Simulation summary

At the r2SCAN+rVV10 level, V2ReCo in P4/mmm shows a work of adhesion to MgO(001) by r2SCAN+rVV10 of 2.61 J/m² and a wetting ratio with MgO(001) by r2SCAN+rVV10 of 0.41.